First-principles data

| Formula | Space group | Case | Theory | Cubic anharmonicity of the forces at classical thermal amplitudes as a percentage of the harmonic term | Four-phonon percentage of the total scattering rate of heat-carrying phonons | Coherences' conductivity κC as a percentage of total lattice thermal conductivity |
|---|---|---|---|---|---|---|
| Zn2SiO5 | Imm2 | at 300 K | r2SCAN meta-GGA | 16 | 28 | 8 |
| La5O2NS4 | C2/m | temp. 300 K | r2SCAN meta-GGA | 14 | 6 | 9 |
| Ba2CrN3 | P-1 | temp. 300 K | r2SCAN meta-GGA | 15 | 7 | 5 |
| Zn2GeO4 | R-3 | at 600 K | r2SCAN meta-GGA | 25 | 24 | 29 |
| Nd3Au3Sb4 | I-43d | temp. 600 K | r²SCAN+rVV10 | 27 | 8 | 17 |
| LiNdGeO4 | Pbcn | at 600 K | r2SCAN meta-GGA | 22 | 7 | 25 |
| K6InTe4Cl | P63mc | temp. 300 K | r²SCAN+rVV10 | 27 | 16 | 35 |
| ZnCoP2O7 | P21/c | temp. 600 K | r²SCAN+U | 19 | 17 | 41 |